| compound | symmetry | measured | functional | E_f [eV per atom] |
|---|---|---|---|---|
| Ag1 C2 F2 K4 O6 | Cmce, no. 64 | - | r2SCAN meta-GGA | -1.82 |
| hexagonal barium titanium sulfide | P6_3/mmc, no. 194 | - | r2SCAN meta-GGA | -1.94 |
| Li3Sc3Nb2C4 | R-3m | - | r2SCAN meta-GGA | -0.53 |
| Re1 Tc1 Zn1 | P-3m1, no. 164 | - | r2SCAN meta-GGA | -0.03 |
| Eu1 La1 N5 Y3 | R3m, no. 160 | - | r2SCAN meta-GGA | -1.67 |
| Ca1 Sn1 | Cmcm, no. 63 | formation enthalpy = -38 kcal/mol (298 K) | optB88-vdW | -0.66 |
| wurtzite zinc selenide | - | ZnSe (F-43m): formation enthalpy = -163 kJ/mol, or -0.8447 eV/atom (298 K) | optB88-vdW | -0.67 |
| Al1 Cs3 Eu1 Te4 | C2, no. 5 | - | DFT (PBE) | -1.03 |